DFT results

compound & theory & remark & result \\
\hline
L10 MnPt(001)/cubic CdS(110) stack & r2SCAN+rVV10 & this method failed a lab check: work of separation & separation work 1.43 J/m^2 \\
hexagonal TaB$_2$(10$\bar{1}$2)/thortveitite-type Lu$_2$Si$_2$O$_7$(110) stack & r2SCAN+rVV10 & this method failed a lab check: work of separation & separation work 1.55 J/m^2 \\
cubic CoGa(110)/rock-salt MgO(100) stack & r2SCAN+rVV10 & this method failed a lab check: work of separation & separation work 0.599 J/m^2 \\
γ-Sr$_2$GeSe$_4$(010)/tetragonal InGaAs$_2$(100) [zincblende (110)] stack & r2SCAN+rVV10 & - & separation work 0.595 J/m^2; d$_{min}$ (film–substrate) 2.73 angstrom; interfacial dipole -1.16 eV \\
cubic CdS(110)/C-type Ho$_2$O$_3$(110) stack & r2SCAN+rVV10 & - & separation work 0.762 J/m^2; d$_{min}$ (film–substrate) 2.23 angstrom; interfacial dipole 1.64 eV \\
1T-PtTe$_2$(0001)/tetragonal InGaP$_2$(100) [zincblende (110)] stack & r2SCAN+rVV10 & this method failed a lab check: work of separation & separation work 0.337 J/m^2 \\
perovskite KTaO$_3$(110)/β-SiB$_3$(110) stack & r2SCAN+rVV10 & - & separation work 1.75 J/m^2; d$_{min}$ (film–substrate) 1.43 angstrom; interfacial dipole -0.796 eV \\
hexagonal GaN(0001)A/hexagonal WSe$_2$(0001) stack & r2SCAN+rVV10 & - & separation work 0.61 J/m^2; d$_{min}$ (film–substrate) 2.82 angstrom; interfacial dipole 0.46 eV \\